First-principles data

According to DFT (r2SCAN), Ag2ZnGa (Cmmm) has a unit cell volume of 129.5 Å³ and a number of atoms in the cell of 8.